First-principles data

1. rhombohedral Cs4CaMg3F12 (R-3m, No. 166): r²SCAN mean onsite force constant of the cesium atoms 45 N/m, mean onsite force constant of the calcium atoms 147 N/m, mean onsite force constant of the magnesium atoms 198 N/m, mean onsite force constant of the fluorine atoms 86 N/m
2. orthorhombic MgFeGeO4 (Imma, No. 74): r²SCAN+U mean onsite force constant of the magnesium atoms 171 N/m, mean onsite force constant of the iron atoms 190 N/m, mean onsite force constant of the germanium atoms 525 N/m, mean onsite force constant of the oxygen atoms 234 N/m
3. orthorhombic K3Fe2Se4 (Pnma, No. 62): r²SCAN+rVV10 mean onsite force constant of the potassium atoms 32 N/m, mean onsite force constant of the iron atoms 139 N/m, mean onsite force constant of the selenium atoms 96 N/m
4. cubic VAl10 (Fd-3m, No. 227): r²SCAN mean onsite force constant of the vanadium atoms 257 N/m, mean onsite force constant of the aluminum atoms 107 N/m
5. orthorhombic Sr4CoTaO8 (Cmmm, No. 65): r²SCAN+U mean onsite force constant of the strontium atoms 122 N/m, mean onsite force constant of the cobalt atoms 438 N/m, mean onsite force constant of the tantalum atoms 560 N/m, mean onsite force constant of the oxygen atoms 194 N/m
6. ferrite (Fe): r²SCAN mean onsite force constant of the iron atoms 161 N/m
7. monoclinic BaMn2O4 (P21/m, No. 11): r²SCAN+U mean onsite force constant of the barium atoms 109 N/m, mean onsite force constant of the manganese atoms 314 N/m, mean onsite force constant of the oxygen atoms 176 N/m
8. cubic SrCa3O4 (Pm-3m, No. 221): r²SCAN mean onsite force constant of the strontium atoms 188 N/m, mean onsite force constant of the calcium atoms 125 N/m, mean onsite force constant of the oxygen atoms 110 N/m